DFT results

With r²SCAN, we obtain for a Zr3Ru4In(0001) slab (R-3m, rhombohedral) (terminated by half a plane of In, with Ru beneath) a directionally averaged tensile surface stress of 2.0 N/m. With r²SCAN, we obtain for the (10-10) surface of NiAs-type CrTe (P63/mmc) (ending in Te over 2 Cr) a directionally averaged tensile surface stress of 1.5 N/m. With r²SCAN+rVV10, we obtain for the (11-2) surface of La6Ir2TeSe3 (C2/m) (ending in La6Ir2TeSe3 over La6Ir2TeSe3) a directionally averaged tensile surface stress of 1.0 N/m. With r²SCAN, we obtain for a TbCo4B4(101) slab (P42/nmc, tetragonal) (terminated by half a plane of Tb2B2, with Co beneath) a directionally averaged tensile surface stress of 3.5 N/m. With r²SCAN, we obtain for a 2-manganese tetraphosphide(100) slab (P-terminated, with P and P beneath) a directionally averaged tensile surface stress of 3.0 N/m. Calculations on the (010) surface of LaCF (C2/m) (ending in LaCF over LaCF) with r²SCAN yield a directionally averaged tensile surface stress of 0.4 N/m. Calculations on the (20-1) surface of WAs2 (C2/m) (ending in As over As and W) with r²SCAN yield a directionally averaged tensile surface stress of 3.1 N/m. Calculations on a Ca6Ga2O(10-1) slab (P21/c, monoclinic) (Ca-terminated, with Ca and Ca beneath) with r²SCAN yield a directionally averaged tensile surface stress of 0.9 N/m.